C9H21Bi (Pc) by r²SCAN+rVV10 -> shear modulus 5.0 GPa, Young's modulus 12.6 GPa, Poisson ratio 0.27, density 2.10 g/cm³, hydrostatic bulk modulus 9.3 GPa, universal anisotropy index 0.54
AlCuI4 (I-4), Zn substitutional on Al (Zn_Al) by r²SCAN, against HSE06's band edges -> defect's acceptor level, above the valence-band top 1.13 eV, defect's deepest level, from the nearer band edge 1.13 eV
YMn3Ga9 (C2/m), on the lattice of YMn3Al9 by r2SCAN -> density of states within about 0.4 eV of the Fermi level 0.444 states/eV per atom, spin polarisation near the Fermi level -27.95 %, largest spin moment on one atom 2.579 μB
AuCo3La3 (P21/m) by r2SCAN -> energy above hull 117 meV/atom, cohesive energy 4.38 eV/atom, density 7.80 g/cm³, formation energy with spin-orbit coupling -0.187 eV/atom
Ca5H2O6 (P-3m1) by r²SCAN+rVV10 -> energy above hull 18 meV/atom, cohesive energy 5.32 eV/atom, density 3.04 g/cm³
MgMn3SeSTe2 (Pm), on the lattice of MgCd3SeSTe2 by HSEsol -> calculated band gap 1.44 eV
AgBi2CuO2Se2 (P-4m2) by r²SCAN + SOC (remark: The undoped crystal's own electrons and holes change the coefficient by 10 μV/K or more up to 10¹⁹ per cm³ at 600 K and up to 10²⁰ at 900 K, and the second set's often at heavier doping and lower temperature too. Those values, of which some even have their sign reversed, hang on the gap, and on giving electrons and holes the same relaxation time. r2SCAN usually makes a gap too narrow. HSE06 gives these bands a gap of 0.83 eV) -> undoped Seebeck coefficient with scattering by density of states (300 K) -636 μV/K, undoped Seebeck coefficient with scattering by density of states (600 K) -302 μV/K, undoped Seebeck coefficient with scattering by density of states (900 K) -202 μV/K
BaCoIrO6 (P312) by r²SCAN+U -> largest spin moment within a sphere 0.09 μB
Zr3Mn2Cu (P4/mmm) by r2SCAN -> bulk modulus 92 GPa
stannite copper magnesium tin selenide by r2SCAN -> density 5.07 g/cm³, energy above competing phases 20 meV/atom, cohesive energy 3.47 eV/atom; vs experiment: density 5.188 g/cm³ (tetragonal, directly measured density)
NbP2S6 (P1) by r²SCAN+rVV10 and HSE06 -> strongest infrared line 585 cm-1, strongest infrared line's intensity 1125 km/mol, total infrared intensity 4931 km/mol, highest polar longitudinal frequency 624 cm-1
AlAsInSb (P3m1), neutral In on the As site (In_As) (next to 1 Al and 3 In), cell size N_atoms = 32 by HSE06 -> calculated gap between filled and empty levels 0.000 eV
gold monosulfide (C2/m) by r²SCAN + SOC (remark: The undoped crystal's own electrons and holes change the coefficient by 10 μV/K or more up to 10¹⁸ per cm³ at 600 K and up to 10¹⁹ at 900 K, and the second set's often at heavier doping and lower temperature too. Those values, of which some even have their sign reversed, hang on the gap, and on giving electrons and holes the same relaxation time. r2SCAN usually makes a gap too narrow. HSE06 gives these bands a gap of 1.00 eV) -> undoped Seebeck coefficient (third, 300 K) 472 μV/K, undoped Seebeck coefficient (third, 600 K) 247 μV/K, undoped Seebeck coefficient (third, 900 K) 169 μV/K
BaPt2Au (R-3m), (0001) surface by r2SCAN -> work function 1.75 eV
V3Ga (P4/mmm) by r2SCAN -> resistivity times mean free path along worst axis 26.2 ×10⁻¹⁶ Ω m²
Gd2PbPd2 (P4/mbm) by r2SCAN -> bulk modulus 88 GPa
Fe2O5Pd (C2/c) by r²SCAN+U -> electron density of states mass 1.1 m_e, effective density of conduction states at 300 K 2.8e+19 per cm³, distance to the next conduction band of its spin 0.13 eV, hole mass 3.4 m_e, hole density of states mass 5.7 m_e, effective density of valence states at 300 K 3.4e+20 per cm³
W3S5Se (P3m1) by RS-DDH -> calculated band gap 1.28 eV
K4Se9U3 (P321) by r²SCAN+rVV10 -> magnetic moment 0.00 μB per atom
Mo4Se10Ta (P1) by r²SCAN+rVV10 -> elastic constant (C44) 24.1 GPa, elastic constant (C55) 64.9 GPa, elastic constant (C66) 19.4 GPa, elastic constant (C14) -6.8 GPa, elastic constant (C15) 1.0 GPa, elastic constant (C16) 3.8 GPa
C3Nb4V2, (10-10)-cut slab, ~9 Å slab cut parallel to {11-20} of the hexagonal parent structure, with Hf occupying the outermost Nb sites by PBEsol -> mean distance to the nearest neighbour 2.045 Å, height between the outermost atoms 7.809 Å, distance from a replaced site to the nearest atom of the rest of the film 2.150 Å
As3La8SSe4 (R-3m) by r²SCAN+rVV10 -> reflectance (450 nm) 25 %, reflectance (550 nm) 20 %, reflectance (633 nm) 10 %, reflectance (650 nm) 9 %
CoO5RhSr2 (Cmc21) by r2SCAN -> mean spins with what they induce (Co) 3.83 μB
KNa2PuO5 (Immm) by r²SCAN+U -> energy above hull 35 meV/atom, density 4.94 g/cm³
CoCrO4 (C2/c), Nb substituting for Cr, 1 in 6 by optPBE-vdW -> net spin moment of the cell 17 μB, largest spin moment on one atom 2.499 μB
Rb2CuV2O4(PO4)2 (P21/c) by r²SCAN+U -> electrons per atom (filled shells, Rb 4p) 6.0, band centre from the valence band top (filled shells, Rb 4p) -8.24 eV, electrons per atom (filled shells, Cu 3d) 9.2, band centre from the valence band top (filled shells, Cu 3d) -3.27 eV, electrons per atom (filled shells, V 3d) 2.9, band centre from the valence band top (filled shells, V 3d) -2.82 eV
CoMnNi3Pt4 (Imm2) by SevenNet-0 (machine-learned potential) -> shear modulus (Hill average) 54.98 GPa, Young's modulus (Hill average) 151.4 GPa, highest zone-centre vibration of the computed cell 242.5 cm⁻¹, energy of mixing from MnPt4Ni4 and MnPt4Co4 in the I4/mmm structure -2.450 meV/atom, Poisson's ratio (Hill average) 0.377, longitudinal speed of sound in a polycrystal 4.335 km/s
MgN2Zn2(0001) surface (P-3m1), top layer Zn, then N, from the bulk band edges by r2SCAN -> surface electron affinity 3.01 eV
FeNaO8Ti3 (Cm) by HSE06 -> sizes of the largest moments within atomic spheres (Fe) 3.92 μB, sizes of the largest moments within atomic spheres (O) 0.12 μB
MoVW2 (Immm) by r2SCAN -> resistivity times mean free path along worst axis 10.3 ×10⁻¹⁶ Ω m²
C-type lutetium pyrosilicate by r2SCAN -> lattice thermal conductivity in its best direction at 300 K by the Boltzmann equation in r2SCAN 11.34 W/(m K)
film of GaAs (100) (F-43m) on LaYO3 (100) (Pnma) by r²SCAN+rVV10 with HSE06 band edges -> valence offset (film less substrate) 3.05 eV, conduction offset (film less substrate) -2.00 eV